Calculated properties

Compound & Space group & Theory & Remark & Result \\
\hline
CaFe4(PO4)4 & P1 & r2SCAN+U & - & shear modulus 11.7 GPa; Young's modulus 28.0 GPa; Poisson ratio 0.19; density 2.78 g/cm³; hydrostatic bulk modulus 13.2 GPa; universal anisotropy index 4.9 \\
NiSi2 (110)/LaSF (001) & - & r2SCAN+rVV10 with HSE06 band edges & this method failed a lab check: a barrier's change between two metals on one substrate & electron barrier 0.01 eV; hole barrier 2.35 eV \\
Sr2RhNbO6 & Fm-3m & r²SCAN & - & electrons per atom (filled shells, Rh 4d) 7.2; band centre from the valence band top (filled shells, Rh 4d) -2.83 eV; electrons per atom (filled shells, Nb 4d) 2.7; band centre from the valence band top (filled shells, Nb 4d) -5.29 eV; electrons per atom (filled shells, O 2p) 5.0; band centre from the valence band top (filled shells, O 2p) -3.94 eV \\
Ta2Zn3Al14Ge & R-3m & r²SCAN & - & energy above competing phases 130 meV/atom; states at Fermi level 0.38 per eV per atom \\
Nb2Ru3 & I4/mmm & HSEsol+SOC & - & volume 15 Å³ per atom \\
Mg14ZnSi & Amm2 & r²SCAN & - & electrons per atom (filled shells, Zn 3d) 10; band centre from the Fermi level (filled shells, Zn 3d) -7.44 eV; electrons per atom (filled shells, Si 3p) 4.1; band centre from the Fermi level (filled shells, Si 3p) -2.81 eV \\
Cs2PdAs2 & Cmcm & r2SCAN+rVV10 & - & mean phonon frequency (Cs) 57 cm-1; mean phonon frequency (Pd) 117 cm-1; mean phonon frequency (As) 143 cm-1 \\
BaIrIn5 & P4/mmm & r²SCAN & - & reflectance (450 nm) 53 %; reflectance (550 nm) 63 %; reflectance (633 nm) 67 %; reflectance (650 nm) 67 % \\